Computed values

formula & symmetry & method & result \\
\hline
RbV$_2$O$_4$(IO$_3$)$_3$ & No. 46 & r2SCAN+SOC & valence-band spin-splitting energy 4 meV; spin splitting of the conduction band 0.00 meV \\
LuAgP$_2$S$_6$ & No. 163 & r2SCAN+SOC & valence-band spin-splitting energy 0.00 meV; coefficient α of the SOC-induced valence-band spin splitting 0.00 eV Å; spin splitting of the conduction band 0.00 meV; coefficient α of the linear-in-k spin splitting in the conduction band 0.00 eV Å \\
Cs$_3$Ge$_2$Br$_9$ & No. 156 & r2SCAN+SOC & valence-band spin-splitting energy 4 meV; spin splitting of the conduction band 0.00 meV \\
tetragonal SrBi$_2$Ta$_2$O$_9$ & - & r2SCAN+SOC & valence-band spin-splitting energy 0.00 meV; coefficient α of the SOC-induced valence-band spin splitting 0.00 eV Å; spin splitting of the conduction band 0.00 meV; coefficient α of the linear-in-k spin splitting in the conduction band 0.00 eV Å \\
ZnSeO$_4$ & No. 62 & r2SCAN+SOC & valence-band spin-splitting energy 0.00 meV; coefficient α of the SOC-induced valence-band spin splitting 0.00 eV Å; spin splitting of the conduction band 0.00 meV; coefficient α of the linear-in-k spin splitting in the conduction band 0.00 eV Å \\
C$_{14}$H$_{14}$O$_3$ & No. 4 & r2SCAN+SOC & valence-band spin-splitting energy 0.00 meV; spin splitting of the conduction band 0.00 meV \\
Sr$_3$WO$_6$ & No. 12 & r2SCAN+SOC & valence-band spin-splitting energy 0.00 meV; coefficient α of the SOC-induced valence-band spin splitting 0.00 eV Å; spin splitting of the conduction band 0.00 meV; coefficient α of the linear-in-k spin splitting in the conduction band 0.00 eV Å \\
SrSn$_3$Se$_4$ & No. 6 & r2SCAN+SOC & valence-band spin-splitting energy 13 meV; coefficient α of the SOC-induced valence-band spin splitting 0.51 eV Å; spin splitting of the conduction band 71 meV \\
Mg$_3$Zn$_3$As$_4$ & No. 8 & r2SCAN+SOC & valence-band spin-splitting energy 0.00 meV; coefficient α of the SOC-induced valence-band spin splitting 0.17 eV Å; spin splitting of the conduction band 0.00 meV; coefficient α of the linear-in-k spin splitting in the conduction band 0.06 eV Å \\
Tl$_2$GeTe$_3$O$_{12}$ & No. 166 & r2SCAN+SOC & valence-band spin-splitting energy 0.00 meV; coefficient α of the SOC-induced valence-band spin splitting 0.00 eV Å; spin splitting of the conduction band 0.00 meV; coefficient α of the linear-in-k spin splitting in the conduction band 0.00 eV Å \\
MgP2 & Pna21 & r2SCAN+SOC & valence-band spin-splitting energy 0.00 meV; spin splitting of the conduction band 1 meV \\
BaSi2 & P4332 & r2SCAN+SOC & valence-band spin-splitting energy 18 meV; spin splitting of the conduction band 6 meV \\